Computed values

orthorhombic Pb₃TiO₆ (Cmc2₁, orthorhombic) was studied in DFT-r2SCAN, where its shortest Ti–O distance equals 1.74 angstrom and its shortest Pb–O distance equals 2.16 angstrom.

Rb2In4O7 (P-31m) was studied in DFT-HSE06, where its calculated band gap equals 3.03 eV.

Within DFT-HSE06, LiCuSn2Te2Se (R3m) is found to have a calculated smallest direct gap of 0.78 eV and a D_calc of 5.88 g/cm^3.

The Vac_B–Vac_N center in h-boron nitride (P6₃/mmc, hexagonal) was studied in PBE0 (remark: the host may rearrange around v_B–v_N(+1)), where its ε(+/0) − Ev equals 0.86 eV.

Within r2SCAN with HSE06 band edges, the point defect Mg_Cu in tetragonal Cu₂BeSiSe₄ (I-42m, tetragonal) (growth conditions most conducive to defect formation) is found to have a formation energy ΔEf with the Fermi level at the center of the bandgap of 1.21 eV.

Within DFT-r2SCAN, monoclinic Sr₃Ir₂In₃ (C2/m, monoclinic) is found to have a ρ × λ (worst axis) of 70.9 ×10⁻¹⁶ Ω m².

Within DFT-r2SCAN, hexagonal YNi₂B (P6₂22, hexagonal) is found to have a bare Drude plasma energy of 1.92 eV, a minimum unscreened plasma energy over polarizations of 1.71 eV, a lowest-energy plasmon of 14.19 eV, a percentage of solar radiation absorbed by an opaque slab of 44 %, a luminous transmittance T_lum for a 10 nm thin film of 23 % and a width of the photon-energy range with hyperbolic dispersion of 0.00 eV.

rock-salt SnTe (Fm-3m) was studied in DFT (LDA) (remark: without LO-TO splitting), where its highest phonon wavenumber at q = 0 (without LO–TO splitting) equals 34 cm^-1. As measured, it has a zone-centre TO phonon of 3.2 meV, or 25.8 cm⁻¹ (rock salt, 4 K).